Computed values

Within MACE-MPA-0 (machine-learned potential), Al3Hf3Mn2Rh (space group P-62m, no. 189) (remark: doubtful: it relaxed to a cell whose proportions differ from the given one's by over 8%) is found to have a cell volume V (Z = 1) of 147.1 Å³. Co2Ni2TaZr7 (space group Cmm2, no. 35) was studied in MACE-MPA-0 (machine-learned potential), where its cell volume V equals 434.2 Å³ and its number of formula units Z equals 2.